We ran r2SCAN with spin–orbit coupling on S2SnSr in P2_1/c and found that its spin-splitting energy ΔE (VB) is 0.00 meV, its valence-band spin-splitting coefficient α is 0.00 eV Å, its spin splitting ΔCB is 0.00 meV and its k-linear conduction-band spin-splitting coefficient is 0.00 eV Å.
We ran DFT (r2SCAN) on Ca3Mg9Ag2 in Immm and found that its real part of the dielectric function at 633 nm is -16 and its imaginary part of the dielectric function at 633 nm is 8.2.
When La2NiO6Ti in P-1 is calculated with a learned potential, harmonic, on a structure that the potential relaxed and DFT didn't, the lowest zone-center optical phonon frequency (MLIP, imaginary shown as negative) is 72 cm-1, the ω_max(Γ) (MLIP, no LO-TO splitting) is 759 cm-1 and the phonon ω_min over cell-doubling q (ML potential, < 0 if imaginary) is 50 cm-1.
We ran DFT (r2SCAN) on SrGeTeO6 in P-31c and found that its Te 5p PDOS per atom integrated over occupied states is 1.3, its Te 5p-band center vs. VBM (occupied states) is -4.66 eV, its O 2p PDOS per atom integrated over occupied states is 5.0 and its O 2p-band center vs. VBM (occupied states) is -1.84 eV.